Simulation summary

When orthorhombic Ti<sub>3</sub>Ir<sub>2</sub>O<sub>10</sub> in Pmma is calculated with DFT-r2SCAN, the magnetic moment is 0.00 μB per formula unit. We ran DFT-r2SCAN on rhombohedral CdIn<sub>2</sub>TiO<sub>6</sub> in R3 and found that its net magnetic moment is 0.00 μB per formula unit. We ran optB88-vdW+SOC on hexagonal UPdIn in P-62m (remark: other calculations of this phase find no net moment) and found that its net magnetic moment is 1.96 μB/formula unit. When tetragonal TlPrTe<sub>4</sub> in P4/nbm is calculated with r2SCANh (remark: 4f moments left out), the total spin moment per formula unit is 0.00 μB. When orthorhombic Mn<sub>10</sub>Ge<sub>3</sub>Si<sub>3</sub> in Amm2 is calculated with DFT-r2SCAN, the magnetic moment is 29.1 μB/formula unit. When rhombohedral CaCdGe<sub>2</sub>O<sub>6</sub> in R3 is calculated with DFT-HSE06, the magnetic moment is 0.00 μB per formula unit. We ran DFT-PBE on tetragonal MnFe<sub>6</sub>Pt<sub>2</sub>Pd in P4mm (remark: another spin order may be lower) and found that its net moment per formula unit is 16.69 μB. When LaMo3N5 in P4/mmm is calculated with DFT-r2SCAN, the magnetic moment is 0.00 μB per formula unit. We ran DFT-r2SCAN on Zr2Cu3Be14 in R3m and found that its total magnetic moment is 0.00 μB/formula unit. When tetragonal BaCaSi in P4/nmm is calculated with DFT-r2SCAN, the total spin moment is 0.00 μB/formula unit. We ran optB88-vdW on orthorhombic Sn<sub>2</sub>TeSe in Pmc2<sub>1</sub> and found that its total magnetic moment is 0.00 μB per formula unit. We ran r2SCANh on monoclinic SnGe<sub>2</sub>O<sub>6</sub> in C2/c and found that its magnetic moment per formula unit is 0.00 μB.